r²SCAN+rVV10 gives KLiY2Te4 (space group Cmcm) an energy above hull of 32 meV/atom, a cohesive energy of 4.22 eV/atom, a density of 4.79 g/cm³ and a formation energy with spin-orbit coupling of -1.559 eV/atom.
DFT (r2SCAN) predicts that Zr2NiCu3Si4 (space group P-4m2) has a lattice constant a of 3.745 Å and a lattice constant c of 10.01 Å.
r²SCAN+U+rVV10 gives Tl3VBr6 (space group P21/c) a field gradient Vzz (V) of 6.91 ×10²¹ V/m², a field gradient's asymmetry (V) of 0.29, a quadrupole coupling size (V) of 8.69 MHz and a highest NQR line (V) of 1.85 MHz.
DD-r²SCANH with spin-orbit coupling gives Rb5SnP3 (space group Pnma) a calculated band gap of 1.9 eV.